DFT results

Sr3MnTi2O9 (P-3m1)
functional: hybrid DFT (HSE06)
computed direct band gap: 3.44 eV

MgTiWO$_6$ (P-31c)
functional: hybrid DFT (HSE06)
computed direct band gap: 4.51 eV
computed band gap with SOC: 4.37 eV
computed min. direct gap (incl. SOC): 4.41 eV

LiScPb (F-43m)
functional: hybrid DFT (HSE06)
computed direct band gap: 1.42 eV
computed band gap with SOC: 0.85 eV
D$_{calc}$: 5.60 g/cc
energy above the convex hull of competing phases: 178 meV per atom

CsSmGeSe$_4$ (P2$_1$2$_1$2$_1$), at the r2SCAN+rVV10 geometry
functional: LAK
remark: 4f levels left out
computed direct band gap: 2.37 eV
observed: band gap = 2.2 eV (orthorhombic)

Ba$_3$Ti$_2$O$_7$ (Fmm2)
functional: GW (G0W0@r2SCAN)
computed direct band gap: 4.40 eV
VBM quasiparticle weight Z: 0.74
QP renormalization factor Z$_{CBM}$: 0.75
computed band gap with SOC: 4.18 eV
computed min. direct gap (incl. SOC): 4.36 eV

SrTeS2 (C2/c)
functional: hybrid DFT (HSE06)
computed direct band gap: 1.53 eV
computed band gap with SOC: 1.48 eV
computed min. direct gap (incl. SOC): 1.54 eV

C$_{13}$H$_{18}$Cl$_2$FeN$_4$O (P1)
functional: r2SCAN+rVV10
computed direct band gap: 1.11 eV

Ag$_2$VI$_3$O$_{11}$ (Pbca), at the r2SCAN+rVV10 geometry
functional: hybrid DFT (HSE06)
computed direct band gap: 2.12 eV

BaNb$_2$O$_3$(AsO$_4$)$_2$ (R-3m)
functional: hybrid DFT (HSE06)
computed direct band gap: 3.64 eV
computed band gap with SOC: 3.61 eV

AgZn2Cl5 (Cmcm)
functional: r2SCAN+rVV10
computed direct band gap: 3.49 eV

NaCu$_3$HfSe$_4$ (P-43m)
functional: hybrid DFT (HSE06)
computed direct band gap: 2.79 eV
D$_{calc}$: 5.39 g/cc
energy above the convex hull of competing phases: 29 meV per atom

LiNbTeO$_6$ (R3)
functional: DFT (r2SCAN)
computed direct band gap: 3.23 eV
computed band gap with SOC: 2.91 eV

Al$_2$GeSe$_4$ (Cccm)
functional: hybrid DFT (HSE06)
computed direct band gap: 2.21 eV
computed band gap with SOC: 2.15 eV

C$_{19}$H$_{21}$NO$_3$ (P1)
functional: hybrid DFT (HSE06)
computed direct band gap: 5.07 eV
computed band gap with SOC: 5.04 eV

Mo5S12 (P622)
functional: hybrid DFT (HSE06)
computed direct band gap: 1.11 eV
computed band gap with SOC: 0.89 eV

Cu$_2$CdSiSe$_4$ (I-42m)
functional: hybrid DFT (HSE06)
computed direct band gap: 1.55 eV
computed band gap with SOC: 1.48 eV

barium zinc pyrophosphate (P-1)
functional: hybrid DFT (HSE06)
computed direct band gap: 6.59 eV

TaAu$_3$Po$_4$ (P-43m)
functional: hybrid DFT (HSE06)
computed direct band gap: 1.21 eV
computed band gap with SOC: 0.70 eV
computed min. direct gap (incl. SOC): 1.21 eV

thulium formate (R3m)
functional: hybrid DFT (HSE06)
remark: 4f levels left out
computed direct band gap: 5.80 eV

Ca$_2$SnSe$_4$ (Cmmm)
functional: hybrid DFT (HSE06)
computed direct band gap: 1.19 eV
computed band gap with SOC: 1.10 eV
computed min. direct gap (incl. SOC): 1.10 eV

BaSr$_2$CoO$_5$ (I4/mcm)
functional: hybrid DFT (HSE06)
computed direct band gap: 1.82 eV

Li$_4$Fe$_3$V$_3$W$_2$O$_{16}$ (P1)
functional: r2SCAN+U
computed direct band gap: 0.95 eV
computed band gap with SOC: 0.71 eV

K2NiF4-type Ba$_2$ZrO$_4$
functional: hybrid DFT (HSE06)
computed direct band gap: 4.79 eV

Pb$_4$MnSb$_3$O$_{13}$ (Cm)
functional: hybrid DFT (HSE06)
computed direct band gap: 1.88 eV
computed band gap with SOC: 1.78 eV